Simulation summary

## Sc₆MgZr (space group P4/mmm)
r2SCAN results
unit cell volume: 195.7 Å³
number of atoms in the cell: 8

## ordered Si₀.₅Ge₀.₅ (space group Imm2)
PET-MAD-S 1.6 (machine-learned potential) results
unit cell volume: 180.6 Å³
number of atoms in the cell: 8
volume per atom: 22.57 Å³

## Ga₂TeSe (space group P3m1)
SevenNet-0+D3(BJ) (machine-learned potential) results
unit cell volume: 434.7 Å³
number of formula units Z: 4

## Pb₂CdSn₃Te₆ (space group C2/m)
PET-MAD-S 1.6 (machine-learned potential) results
unit cell volume (Z = 2): 785.5 Å³

## Sb₃Al₃PAs₅ (space group P3m1)
LDA results
unit cell volume (Z = 1): 315.1 Å³

## SnSiGe₂ (space group R3m)
PBEsol results
unit cell volume (hexagonal axes): 298.0 Å³
number of formula units Z: 3

## SnHf₂S₂Se₄ (space group P3m1)
r2SCAN+rVV10 results
unit cell volume (Z = 1): 220.7 Å³
volume per atom: 24.52 Å³

## CuH₄GaO₄ (space group P2/m)
PBE+D3 results
unit cell volume: 88.02 Å³
number of formula units Z: 1
volume per atom: 8.802 Å³

## La₅Ag₂C₂ (space group Pbam)
r2SCAN results
unit cell volume: 491.0 Å³
number of atoms in the cell: 18
volume per atom: 27.28 Å³

## A-site-ordered perovskite BiCu₃Mn₄O₁₂
r2SCAN+U results
unit cell volume (40 atoms): 389.2 Å³

## ZrAl3-type Pd3In (space group I4/mmm)
BEEF-vdW results
unit cell volume: 270.6 Å³
number of atoms in the cell: 16

## RuCu5 (space group P4/mmm)
BEEF-vdW results
unit cell volume: 75.68 Å³
number of atoms in the cell: 6

## Ta₄Nb₅Pd₂ (space group P1̄)
r2SCAN results
unit cell volume: 190.6 Å³
number of formula units Z: 1

## AuSb (space group I4/mmm)
r2SCAN results
unit cell volume (Z = 4): 189.0 Å³

## Ba₃Tm₄O₉ (space group R32)
HSE06 results
unit cell volume (hexagonal axes): 781.0 Å³
number of formula units Z: 3

## NaCd2AlO4 (space group Pmn21)
r2SCAN results
unit cell volume: 226.7 Å³
number of atoms in the cell: 16
volume per atom: 14.17 Å³

## YFeSi (space group P4/nmm)
SevenNet-l3i5 (machine-learned potential) results
unit cell volume (6 atoms): 105.8 Å³

## In₂Al₄N₅Sb (space group P3m1)
rev-vdW-DF2 results
unit cell volume (12 atoms): 174.0 Å³

## GdPtSi2 (space group Immm)
r2SCAN results
unit cell volume: 583.0 Å³
number of formula units Z: 8

## K2NiCl5 (space group I4mm)
r2SCAN+rVV10 results
unit cell volume (16 atoms): 421.2 Å³
volume per atom: 26.33 Å³

## ZnNiO₃ (space group R3̄)
r2SCAN results
unit cell volume (hexagonal axes, 30 atoms): 280.8 Å³

## LaY₃Bi₂AsTe (space group C2/m)
PBEsol results
unit cell volume (32 atoms): 938.1 Å³
volume per atom: 29.32 Å³

## LaCuO3 (space group R-3c)
r2SCAN+U results
unit cell volume (hexagonal axes): 346.2 Å³
number of formula units Z: 6

## cubic elpasolite cesium lanthanum lithium bromide
r2SCAN results
unit cell volume: 1451 Å³
number of formula units Z: 4

## BaNiO₂ (space group Ima2)
r2SCAN+U results
unit cell volume (Z = 4): 267.7 Å³

## Hg₄SSe₂Te (space group R3m)
HISS+SOC results
unit cell volume (hexagonal axes): 696.6 Å³
number of formula units Z: 3

## Zr₆Co₂C₅N (space group Pmmm)
PBEsol results
unit cell volume: 176.7 Å³
number of atoms in the cell: 14

## ferroelectric sodium nitrite
SCAN results
unit cell volume: 101.4 Å³
number of formula units Z: 2
volume per atom: 12.67 Å³

## Ca₃SbP (space group Pmmn)
r2SCAN+rVV10 results
unit cell volume (10 atoms): 285.7 Å³
volume per atom: 28.57 Å³

## PdAuNi₂Sn₈ (space group I4/mmm)
TM results
unit cell volume: 514.6 Å³
number of formula units Z: 2

## CdZnSSe (space group P3m1)
Stillinger-Weber (force field) results
unit cell volume (8 atoms): 189.7 Å³
volume per atom: 23.71 Å³

## Hf₃Pd₂In₃ (space group P6̄2m)
HSE06 results
unit cell volume (Z = 1): 161.0 Å³